Computed values

With M06-SX, we obtain for Ti$_{2}$SnS$_{6}$ [P$\bar{3}$m1, trigonal] a calculated E$_{g}$^dir of 1.579 eV. Calculations on ordered PbHgS$_{1.75}$Se$_{0.25}$ [P3m1, trigonal] with HSE yield a calculated E$_{g}$^dir of 0.639 eV. Calculations on ordered Cu$_{2}$Zn$_{0.5}$Hg$_{0.5}$SnSe$_{3}$Te [Cm, monoclinic] (uniaxially strained by +1.5% along [010]) with HSE yield a calculated E$_{g}$^dir of 0.415 eV. With GW (G0W0@HSE06), we obtain for ordered Cs$_{0.5}$K$_{0.5}$HS [Pm, monoclinic] ((100) in-plane biaxial strain of -2%) a calculated E$_{g}$^dir of 5.801 eV. Calculations on AuGaSe$_{2}$ [C2, monoclinic] (constrained to the AuInSe$_{2}$ lattice) with GW (G0W0@HSE06) yield a calculated E$_{g}$^dir of 1.549 eV. With DD-RSH-CAM, we obtain for SrVAsO$_{6}$ [P312, trigonal] a calculated E$_{g}$^dir of 4.689 eV. Calculations on BaCaCdP$_{2}$ [Cmc2$_{1}$, orthorhombic] with mBEEF yield a calculated E$_{g}$^dir of 1.599 eV. Calculations on the SrGeOSe$_{2}$ (100) surface [P2$_{1}$2$_{1}$2$_{1}$, orthorhombic] (7.0 Å slab) with HISS yield a calculated E$_{g}$^dir of 3.764 eV. In the lab, bulk SrGeOSe2 (orthorhombic, P212121) shows a band gap of 3.16 eV. With PBE0, we obtain for ordered Sc$_{0.25}$Ga$_{0.25}$Al$_{0.5}$N [Cmmm, orthorhombic] (uniaxially strained by +2.4% along [100]) a calculated E$_{g}$^dir of 4.141 eV. With TASK, we obtain for NaY2AgSe4 [P2/m] (at 4 GPa) a calculated E$_{g}$^dir of 2.876 eV. Calculations on cadmium silicon phosphide (CdSiP$_{2}$) [Pna2$_{1}$, orthorhombic] (constrained to the ZnSiP$_{2}$ lattice) with r²SCAN yield a calculated E$_{g}$^dir of 2.134 eV. In experiments on unstrained CdSiP2 (chalcopyrite, I-42d), the smallest direct gap is 2.65 eV (293 K, thermoreflectance). Calculations on CsLiCd3O4 [Cm] with r²SCAN yield a calculated E$_{g}$^dir of 1.429 eV. With LDA (VWN), we obtain for ordered In$_{0.5}$Al$_{0.5}$Sb [P$\bar{4}$m2, tetragonal] a calculated E$_{g}$^dir of 0.252 eV. With HSE, we obtain for GaAl4As2N3 [C2] (on the lattice of GaAl4P2N3) a calculated E$_{g}$^dir of 2.169 eV. Calculations on Mg$_{2}$ZnPb$_{3}$Se$_{3}$Te$_{3}$ [Cm, monoclinic] (constrained to the Mg$_{2}$ZnCd$_{3}$Se$_{3}$Te$_{3}$ lattice) with HSE yield a calculated E$_{g}$^dir of 1.139 eV. Calculations on the NaLi$_{2}$LaP$_{2}$ (11$\bar{2}$0) surface [P$\bar{3}$m1, trigonal] (10.7 Å slab) with HSE12 yield a calculated E$_{g}$^dir of 1.940 eV.